formula	symmetry	system	functional	frequency below which heat is carried in 100 nm grains (50%) [cm-1]	frequency below which heat is carried in 100 nm grains (90%) [cm-1]
monoclinic MnIn₂Se₂S₂	C2	evaluated at temperature T = 600 K	r2SCAN+rVV10	38	75
Ca2FeTaO6	P21/c	at 600 K	r2SCAN+U	84	306
fairfieldite (Ca₂Mn(PO₄)₂·2H₂O)	-	evaluated at temperature T = 300 K	r2SCAN+U	87	223
tetragonal CsIn₃ intermetallic	I4̄m2	evaluated at temperature T = 300 K	r²SCAN	24	72
yttrium aluminium monoclinic (Y₄Al₂O₉)	-	evaluated at temperature T = 300 K	r²SCAN	67	291
orthorhombic indium rhodium sulfide (In₂RhS₄)	Imma	evaluated at temperature T = 300 K	r²SCAN	54	151
MgCdSe2	I-42d	at 300 K	r2SCAN+rVV10	39	111
monoclinic rubidium copper oxide (Rb₃CuO₂)	P2₁/c	evaluated at temperature T = 300 K	r²SCAN	29	99
CaCuMg14O16	Pmmm	at 300 K	r²SCAN	139	358
monoclinic RuO(PO₄)	C2/c	evaluated at temperature T = 300 K	r²SCAN	105	375
monoclinic potassium tetrafluoropalladate(II)	C2/m	evaluated at temperature T = 300 K	r²SCAN	53	156
tetragonal Hf₂ZrNi₄Bi₂Sb₂	I4̄2m	evaluated at temperature T = 300 K	r²SCAN	60	139